First-principles data

At the DFT (r2SCAN) level, KNaLaTaO5 [P4/nmm] shows a cell volume V of 278.5 Å³, a number of formula units Z of 2 and a volume per atom of 15.47 Å³. At the PET-MAD-S 1.6 (machine-learned potential) level, Ge₁₃Si₃ [R3m, No. 160] shows a cell volume V (hexagonal axes) of 1073 Å³ and a number of formula units Z of 3. According to DFT (PBEsol), NbFe₃ intermetallic [Pm3̄m, No. 221] has a cell volume V (4 atoms) of 47.46 Å³. According to hybrid DFT (HSE06), Na₂ZrGe₂O₇ [P1̄, No. 2] has a cell volume V (Z = 1) of 162.1 Å³. At the DFT (PBEsol) level, Pb₂SeTe [R3̄m, No. 166] shows a cell volume V (hexagonal axes) of 368.7 Å³, a number of formula units Z of 3 and a volume per atom of 30.72 Å³. According to DFT (PBEsol), Co2PtAl [Pmmm] has a cell volume V (4 atoms) of 48.98 Å³ and a volume per atom of 12.25 Å³. According to DFT (r2SCAN), the lithium indium oxide Li₅InO₄ [P2/m, No. 10] has a cell volume V (10 atoms) of 91.10 Å³ and a volume per atom of 9.110 Å³. According to PET-OMat-S (machine-learned potential), Co₄ZnGa₃ intermetallic [R3̄m, No. 166] has a cell volume V (hexagonal axes, 24 atoms) of 285.9 Å³. According to PET-MAD-S 1.6 (machine-learned potential), the hafnium tungsten nitride HfWN₂ [P6̄m2, No. 187] has a cell volume V of 43.53 Å³ and a number of formula units Z of 1. According to r²SCAN+rVV10, BaIr₄Al₄ intermetallic [I4/mmm, No. 139] has a cell volume V (Z = 4) of 617.4 Å³ and a volume per atom of 17.15 Å³. At the hybrid DFT (HSE06) level, rhombohedral CaC₆ shows a cell volume V (hexagonal axes) of 217.3 Å³, a number of formula units Z of 3 and a volume per atom of 10.35 Å³. According to BEEF-vdW, the vanadium ruthenium germanide V₅RuGe₂ [P4̄m2, No. 115] has a cell volume V (8 atoms) of 107.6 Å³ and a volume per atom of 13.45 Å³. According to SevenNet-0 (machine-learned potential), the strontium zirconium ruthenium oxide Sr₃ZrRuO₇ [I4mm, No. 107] has a cell volume V of 351.4 Å³ and a number of formula units Z of 2. At the r²SCAN+rVV10 level, ScHf(CN₂)₂N [P3c1, No. 158] shows a cell volume V of 684.7 Å³ and a number of atoms in the cell of 54. According to SevenNet-0 (machine-learned potential), Sc₂ZnGeO₆ [R3̄, No. 148] has a cell volume V (hexagonal axes) of 334.8 Å³, a number of atoms in the cell of 30 and a volume per atom of 11.16 Å³. At the MACE-MPA-0 (machine-learned potential) level, Hf₂GeSiO₈ [C2, No. 5] shows a cell volume V of 526.8 Å³ and a number of formula units Z of 2. At the DFT (r2SCAN) level, the lutetium zinc oxide Lu₂ZnO₄ [C2/m, No. 12] shows a cell volume V of 371.6 Å³, a number of formula units Z of 4 and a volume per atom of 13.27 Å³. At the r²SCAN+rVV10 level, the yttrium carbide Y₃C [C2/m, No. 12] shows a cell volume V of 412.3 Å³, a number of atoms in the cell of 16 and a volume per atom of 25.77 Å³. At the PET-OMat-S (machine-learned potential) level, the lutetium indium nitride Lu₃InN₂ [P6₃/mmc, No. 194] shows a cell volume V of 209.4 Å³, a number of atoms in the cell of 12 and a volume per atom of 17.45 Å³. At the PET-OMat-S (machine-learned potential) level, the platinum aluminum germanide Pt₇AlGe₂ [I4/mmm, No. 139] shows a cell volume V of 325.4 Å³ and a number of atoms in the cell of 20. At the DFT (PBEsol) level, the hafnium zirconium tin oxide HfZrSn₂O₈ [C222, No. 21] shows a cell volume V of 335.7 Å³ and a number of formula units Z of 2. At the hybrid DFT (HSE06) level, GaGe₆As [I4̄2m, No. 121] shows a cell volume V of 370.6 Å³ and a number of formula units Z of 2. At the r²SCAN+D3(BJ) level, carbon ditelluride (CTe₂) [Cmce, No. 64] shows a cell volume V (Z = 4) of 410.1 Å³. According to DFT (r2SCAN), CuWAl₆ intermetallic [P4/mmm, No. 123] has a cell volume V of 118.7 Å³, a number of atoms in the cell of 8 and a volume per atom of 14.84 Å³.